DFT results

Crystal & Symmetry & Theory & Remark & Magnetic moment per formula unit [μB] \\
\hline
YbFe2O4 & R-3m & revPBE & - & 0.48 \\
HoGaAl & P-6m2 & r2SCAN meta-GGA & 4f moments left out & 0.00 \\
neptunium tetrachloride & I41/amd & DFT (PBEsol) & - & 3.0 \\
K7CsSi8 & Pa-3 & r²SCAN+rVV10 & - & 0.00 \\
LaTaSi3 & P63/mmc & r2SCAN meta-GGA & - & 0.00 \\
BiPd & P63/mmc & r2SCAN meta-GGA & - & 0.00 \\
OsScBa2O6 & I4/mmm & r2SCAN meta-GGA & - & 0.00 \\
KInBi2 & I4/mmm & DFT-LDA & - & 0.00 \\
YMn3Ga4O12 & Im-3 & HSE06 hybrid DFT & not the ground state & 12.0 \\
RuTl2Cl2Br4 & C2/m & r2SCAN meta-GGA & another spin order may be lower & 2.00 \\
InCu2S3 & Cc & r²SCAN+rVV10 & - & 0.00 \\
Sn2GaMn6Si3 & Cmmm & TM & another spin order may be lower & 9.90 \\
Ga5IrU & P4/mmm & DFT (PBEsol) & - & 0.00 \\
GeSi15F64 & P-43m & r2SCAN meta-GGA & - & 0.00 \\
chalcopyrite zinc germanium phosphide & I-42d & HSEsol & - & 0.00 \\
V2MnBaLi2O8 & P-3 & r²SCAN+U & the magnetic order is undecided & 0.00 \\